Calculated properties

| crystal | space group | method | result |
|---|---|---|---|
| KNaZn₂BiSb | Cm, no. 8 | DFT-r2SCAN | cell volume 350.4 Å³; number of formula units Z 2 |
| Zr₂Cu₃Ga | R-3m, no. 166 | DFT-r2SCAN | cell volume (hexagonal axes) 280.2 Å³; number of atoms in the cell 18 |
| BaCaZnTe3 | Cmcm | DFT-PBEsol | cell volume (Z = 4) 764.4 Å³ |
| Be4Te3Se | P-43m | DFT-PBEsol | cell volume 166.0 Å³; number of atoms in the cell 8 |
| BeAg2GeTe3S | P1 | DFT-HSE06 | cell volume 209.8 Å³; number of atoms in the cell 8 |
| CuIrIn4 | P4/mmm | r2SCAN+D3(BJ)-ATM+SOC | cell volume (Z = 1) 125.3 Å³ |
| HgBe₄SSe₄ | R3m, no. 160 | r2SCAN+rVV10 | cell volume (hexagonal axes) 554.4 Å³; number of formula units Z 3; volume per atom 18.48 Å³ |
| ZrVSi₂O₇ | C2, no. 5 | DFT-r2SCAN | cell volume 257.1 Å³; number of atoms in the cell 22 |
| Sr₃Ti₂ZrO₉ | P4/mmm, no. 123 | rigid-ion Morse (force field) | cell volume (15 atoms) 194.1 Å³ |
| Ga5AlSb3As3 | P3m1 | DFT-r2SCAN | cell volume 311.1 Å³; number of formula units Z 1 |
| Pd₅PtB₄ | C2, no. 5 | PET-OMAD-S (machine-learned potential) | cell volume (Z = 2) 234.1 Å³ |
| TaRuCo2 | P4/mmm | PET-OMat-S (machine-learned potential) | cell volume 51.92 Å³; number of formula units Z 1 |
| Mg4SSe3 | Amm2 | HISS | cell volume (16 atoms) 403.4 Å³; volume per atom 25.21 Å³ |
| PbSi3 | Pmmn | DFT-PBEsol | cell volume 193.3 Å³; number of formula units Z 2 |
| ZrPd₂Pt₅ | I4/mmm, no. 139 | DFT-r2SCAN | cell volume (Z = 2) 251.8 Å³ |
| Ag₈Cd | I4/mmm, no. 139 | r2SCAN+rVV10 | cell volume 309.9 Å³; number of atoms in the cell 18; volume per atom 17.22 Å³ |
| CaBeSiO4 | P21/c | DFT-r2SCAN | cell volume 299.9 Å³; number of formula units Z 4; volume per atom 10.71 Å³ |
| KAgO₂ | Pmmm, no. 47 | DFT-HSE06 | cell volume (4 atoms) 64.30 Å³; volume per atom 16.08 Å³ |
| KCuTiS₃ | Cmcm, no. 63 | DFT-PBE | cell volume (24 atoms) 493.2 Å³; volume per atom 20.55 Å³ |
| Zr₃NbO₈ | Pmm2, no. 25 | DFT (LDA) | cell volume (12 atoms) 127.5 Å³ |
| CoPd2ZrO6 | Cm | r2SCAN+U | cell volume 229.8 Å³; number of formula units Z 2; volume per atom 11.49 Å³ |
| GeSi2 | C2/m | DFT-PBEsol | cell volume (12 atoms) 251.8 Å³; volume per atom 20.98 Å³ |
| BaRhF6 | R-3m | SevenNet-0 (machine-learned potential) | cell volume (hexagonal axes) 365.5 Å³; number of atoms in the cell 24 |
| ZrS | I4₁md, no. 109 | DFT-r2SCAN | cell volume 143.1 Å³; number of formula units Z 4; volume per atom 17.89 Å³ |